Calculated properties

Calculations on gadolinium vanadium oxide (GdV<sub>2</sub>O<sub>4</sub>) (C2) with HSE06 yield a computed minimum direct band gap of 1.49 eV. Calculations on the Zr-Fe-Pd-Bi compound Zr<sub>2</sub>FePdBi<sub>2</sub> (I-42d) with r²SCAN yield a B/G of 2.32, a longitudinal wave speed c<sub>L</sub> of 4.42 km/s, a v<sub>t</sub> of 2.31 km/s, a Debye sound velocity v<sub>D</sub> of 2.59 km/s, a Debye temperature θ<sub>D</sub> of 278 K and a κ<sub>min</sub> of 0.66 W/(m·K).